- Th₆PSe₃S₂ (C2/m, No. 12): r2SCAN+rVV10 DOS at EF with SOC 0.60 per eV per atom